Calculations on the (111) surface of RuIn3 (space group P42/mnm) (ending in 2 In over Ru, from the bulk band edges) with DFT-r2SCAN yield a surface electron affinity of 3.91 eV.